DFT results

GGA-PBEsol gives EuGa2Al2 (space group I4/mmm, No. 139) a minority-spin transport electron-phonon coupling constant of 0.37.